When La2B8O15 [P2/c] is calculated with r2SCAN, the Vzz at the La nucleus is -11.3 ×10²¹ V/m², the asymmetry parameter of the electric field gradient at La is 0.73, the absolute value of the nuclear quadrupole coupling constant of lanthanum is 56.4 MHz and the highest pure quadrupole resonance frequency of lanthanum is 11.4 MHz.
We ran r2SCAN on rhombohedral YPdAl4Ge2 [R-3m] and found that its Im ε_inter at ħω = 3 eV is 16 and its Im ε_inter at ħω = 5 eV is 9.2.
We ran HSE06 on neutral antisite Ge on the Se sublattice (Ge_Se) (site 3 of 5) in monoclinic SnGe5SSe5 [Pm] (24-atom cell) and found that its calculated energy of the lowest unoccupied state relative to the highest occupied state is 0.000 eV.
We ran r2SCAN on Cu6AgZn12 [R-3] and found that its Drude plasma energy ħΩ_p is 8.43 eV, its RMS Fermi velocity is 12.5 ×10⁵ m/s, its ρ·λ is 8.94 ×10⁻¹⁶ Ω m², its smallest principal plasma frequency is 8.26 eV, its ħω_p (max) is 8.78 eV and its ρ0λ along the best axis is 8.33 ×10⁻¹⁶ Ω m².